| compound | space group | case | theory | result |
|---|---|---|---|---|
| triclinic C20H16Br2CuN8O8 | No. 2 | - | r2SCAN+rVV10 | mean Bader basin volume (Cu) 10.2 Å³; mean Bader basin volume (C) 8.6 Å³; mean Bader basin volume (O) 17.1 Å³; mean Bader basin volume (N) 13.2 Å³; mean Bader basin volume (H) 4.4 Å³; mean Bader basin volume (Br) 31.4 Å³ |
| trigonal NdRhCl | No. 164 | without spin polarization | rev-vdW-DF2 | density 6.10 g/cm³; states at Fermi level 0.146 per eV per atom |
| Pb2MoO5 | C2/m | - | derived from DFT (r2SCAN) | band gap of the r2SCAN run from which G0W0 starts 3.11 eV |
| tetragonal Rb2NpO4 | No. 139 | - | r2SCAN+rVV10 | bulk modulus 64 GPa |